Simulation summary

Formula  Symmetry  experiment  Theory  Remark  net magnetization [μ_B/atom]
monoclinic CoNi3  C2/m  Co0.25Ni0.75 (alloy, Fm-3m): saturation moment per atom = 0.89 μB  HSE03  doubtful: the cell isn't fully relaxed  1.15